Q: What does HSE06 hybrid DFT give for interstitial Cu in amorphous InGaZnO4 (mean over sites) (remark: this method missed its lab check; a learned potential made the glass)?
A: The unrelaxed charge transition level from E_VBM, +3 → +2 in the +3 geometry is 1.52 eV, the vertical trap depth below the conduction band edge for q = +3 → +2 is 1.17 eV, the unrelaxed charge transition level from E_VBM, +1 → +2 in the +1 geometry is 0.49 eV and the vertical trap depth below the conduction band edge for q = +1 → +2 is 2.20 eV.

Q: What does HSE06 hybrid DFT give for Pd_Ta in a-Ta2O5 (mean over sites) (remark: this method missed its lab check; a learned potential made the glass)?
A: The unrelaxed charge transition level from E_VBM, -4 → -3 in the -4 geometry is 2.75 eV and the vertical trap depth below the conduction band edge for q = -4 → -3 is 2.14 eV.

Task: estimate the HSE06 hybrid DFT result for interstitial Ni in amorphous Si2N2O (mean over sites) (remark: this method missed its lab check in oxides; a learned potential made the glass).
Answer: unrelaxed charge transition level from E_VBM, +2 → +1 in the +2 geometry 1.79 eV, vertical trap depth below the conduction band edge for q = +2 → +1 2.90 eV, unrelaxed charge transition level from E_VBM, 0 → +1 in the 0 geometry 0.86 eV and vertical trap depth below the conduction band edge for q = 0 → +1 3.84 eV

Task: estimate the HSE06 hybrid DFT result for O vacancy in amorphous HfSiO4 (mean over sites) (remark: this method missed its lab check; a learned potential made the glass).
Answer: unrelaxed charge transition level from E_VBM, +1 → +2 in the +1 geometry 0.89 eV, vertical trap depth below the conduction band edge for q = +1 → +2 5.05 eV, unrelaxed charge transition level from E_VBM, +1 → 0 in the +1 geometry 4.94 eV, vertical trap depth below the conduction band edge for q = +1 → 0 1.00 eV, unrelaxed charge transition level from E_VBM, 0 → +1 in the 0 geometry 0.71 eV and vertical trap depth below the conduction band edge for q = 0 → +1 5.23 eV

Q: What does HSE06 hybrid DFT give for Cl_i in a-Nb2O5 (mean over sites) (remark: this method missed its lab check; a learned potential made the glass)?
A: The unrelaxed charge transition level from E_VBM, 0 → -1 in the 0 geometry is 3.38 eV, the vertical trap depth below the conduction band edge for q = 0 → -1 is 0.94 eV, the unrelaxed charge transition level from E_VBM, -1 → 0 in the -1 geometry is 0.12 eV and the vertical trap depth below the conduction band edge for q = -1 → 0 is 4.21 eV.

Task: estimate the HSE06 hybrid DFT result for interstitial Au in amorphous La2O3 (mean over sites) (remark: this method missed its lab check; a learned potential made the glass; often inside a band).
Answer: unrelaxed charge transition level from E_VBM, +2 → +3 in the +2 geometry -0.06 eV and vertical trap depth below the conduction band edge for q = +2 → +3 4.82 eV

Task: estimate the HSE06 hybrid DFT result for Se_N in a-SiN1.333 (mean over sites) (remark: this method missed its lab check in oxides; a learned potential made the glass).
Answer: unrelaxed charge transition level from E_VBM, +2 → +1 in the +2 geometry 1.07 eV, vertical trap depth below the conduction band edge for q = +2 → +1 3.10 eV, unrelaxed charge transition level from E_VBM, 0 → +1 in the 0 geometry 0.72 eV, vertical trap depth below the conduction band edge for q = 0 → +1 3.45 eV, unrelaxed charge transition level from E_VBM, 0 → -1 in the 0 geometry 3.34 eV and vertical trap depth below the conduction band edge for q = 0 → -1 0.83 eV

Q: What does HSE06 hybrid DFT give for Te on Al's site in amorphous Al2O3 (mean over sites) (remark: this method missed its lab check; a learned potential made the glass; only 3 of 6 sites gave a value; often inside a band)?
A: The unrelaxed charge transition level from E_VBM, +1 → +2 in the +1 geometry is -0.57 eV and the vertical trap depth below the conduction band edge for q = +1 → +2 is 6.03 eV.

Task: estimate the HSE06 hybrid DFT result for H_O in a-Al2MgO4 (mean over sites) (remark: this method missed its lab check; a learned potential made the glass).
Answer: unrelaxed charge transition level from E_VBM, 0 → +1 in the 0 geometry 2.33 eV, vertical trap depth below the conduction band edge for q = 0 → +1 2.85 eV, unrelaxed charge transition level from E_VBM, -1 → 0 in the -1 geometry 2.47 eV and vertical trap depth below the conduction band edge for q = -1 → 0 2.67 eV

Task: estimate the HSE06 hybrid DFT result for Mo_Ga in a-Ga2O3 (mean over sites) (remark: this method missed its lab check; a learned potential made the glass).
Answer: unrelaxed charge transition level from E_VBM, +3 → +2 in the +3 geometry 3.01 eV, vertical trap depth below the conduction band edge for q = +3 → +2 0.74 eV, unrelaxed charge transition level from E_VBM, +2 → +3 in the +2 geometry 0.55 eV, vertical trap depth below the conduction band edge for q = +2 → +3 3.20 eV, unrelaxed charge transition level from E_VBM, +1 → +2 in the +1 geometry 1.18 eV and vertical trap depth below the conduction band edge for q = +1 → +2 2.57 eV

Q: What does HSE06 hybrid DFT give for W_Hf in a-HfO2 (mean over sites) (remark: this method missed its lab check; a learned potential made the glass)?
A: The unrelaxed charge transition level from E_VBM, +2 → +1 in the +2 geometry is 3.93 eV, the vertical trap depth below the conduction band edge for q = +2 → +1 is 1.68 eV, the unrelaxed charge transition level from E_VBM, +1 → +2 in the +1 geometry is 1.90 eV, the vertical trap depth below the conduction band edge for q = +1 → +2 is 3.71 eV, the unrelaxed charge transition level from E_VBM, +1 → 0 in the +1 geometry is 4.72 eV and the vertical trap depth below the conduction band edge for q = +1 → 0 is 0.89 eV.

Task: estimate the HSE06 hybrid DFT result for Ce on Si's site in amorphous Na2Si2O5 (mean over sites) (remark: this method missed its lab check; a learned potential made the glass; HSE06 spreads holes too much in silica; only 1 of 6 sites gave a value).
Answer: unrelaxed charge transition level from E_VBM, 0 → +1 in the 0 geometry -0.13 eV and vertical trap depth below the conduction band edge for q = 0 → +1 5.59 eV

Q: What does HSE06 hybrid DFT give for Br_O in a-Sc2O3 (mean over sites) (remark: this method missed its lab check; a learned potential made the glass; only 1 of 5 sites gave a value)?
A: The unrelaxed charge transition level from E_VBM, +1 → 0 in the +1 geometry is 5.43 eV and the vertical trap depth below the conduction band edge for q = +1 → 0 is 0.24 eV.

Task: estimate the HSE06 hybrid DFT result for holes trapped by the film itself in amorphous Zr2Al2O7 (mean over sites) (remark: this method missed its lab check; a learned potential made the glass; only 2 of 6 sites gave a value).
Answer: unrelaxed charge transition level from E_VBM, +2 → +1 in the +2 geometry 4.97 eV and vertical trap depth below the conduction band edge for q = +2 → +1 0.29 eV

Task: estimate the HSE06 hybrid DFT result for Mo_Te in a-TeO2 (mean over sites) (remark: this method missed its lab check; a learned potential made the glass).
Answer: unrelaxed charge transition level from E_VBM, +2 → +1 in the +2 geometry 3.43 eV, vertical trap depth below the conduction band edge for q = +2 → +1 0.50 eV, unrelaxed charge transition level from E_VBM, +1 → +2 in the +1 geometry 0.74 eV, vertical trap depth below the conduction band edge for q = +1 → +2 3.18 eV, unrelaxed charge transition level from E_VBM, 0 → +1 in the 0 geometry 1.01 eV and vertical trap depth below the conduction band edge for q = 0 → +1 2.92 eV

Q: What does HSE06 hybrid DFT give for Zr_Si in a-Si4N2O5 (mean over sites) (remark: this method missed its lab check in oxides; a learned potential made the glass; HSE06 spreads holes too much in silica; only 1 of 6 sites gave a value)?
A: The unrelaxed charge transition level from E_VBM, +1 → 0 in the +1 geometry is 1.49 eV and the vertical trap depth below the conduction band edge for q = +1 → 0 is 4.46 eV.

Q: What does HSE06 hybrid DFT give for Pd_Zr in a-ZrO2 (mean over sites) (remark: this method missed its lab check; a learned potential made the glass; often inside a band)?
A: The unrelaxed charge transition level from E_VBM, -2 → -3 in the -2 geometry is 5.17 eV and the vertical trap depth below the conduction band edge for q = -2 → -3 is 0.04 eV.